Computed values

With Stillinger-Weber (force field), we obtain for Hg2Zn4SeTe5 (P3m1) a volume of the unit cell (12 atoms) of 347.8 Å³. With PET-OMat-S (machine-learned potential), we obtain for MgMo4Al (C2/m) a unit cell volume (Z = 2) of 195.1 Å³. With r2SCAN, we obtain for Pt5Ni3 (I-4m2) (remark: doubtful) a cell volume V (16 atoms) of 220.3 Å³ and a volume per atom of 13.77 Å³. With HSE06+D3, we obtain for SbICl2 (P21/c) a conventional cell volume (Z = 4) of 506.9 Å³. With WC, we obtain for TiZn5Sb (P4/mmm) a unit-cell volume (7 atoms) of 117.4 Å³. Calculations on PdPtF6 (R-3) with r2SCAN yield a unit cell volume (hexagonal axes) of 317.9 Å³, a number of formula units Z of 3 and a volume per atom of 13.25 Å³. With r2SCAN, we obtain for Cu3Pt (Fm-3m) a unit cell volume (16 atoms) of 201.6 Å³ and a volume per atom of 12.60 Å³. Calculations on Ni2RhIr (I-4m2) with r2SCAN yield a cell volume (Z = 2) of 98.16 Å³. With SevenNet-l3i5 (machine-learned potential), we obtain for Ca2TiSnO6 (P4/mmm) a conventional cell volume (Z = 1) of 125.9 Å³. With HSE06, we obtain for MgPb3SnS5 (R3m) a cell volume (hexagonal axes) of 730.1 Å³, a number of atoms in the cell of 30 and a volume per atom of 24.34 Å³. With PBE, we obtain for Sc2InN3 (I4/mmm) a unit cell volume (12 atoms) of 144.9 Å³. With optB86b-vdW, we obtain for ytterbium hexaboride (YbB6) (Pm-3m) a unit cell volume of 69.58 Å³ and a number of formula units Z of 1.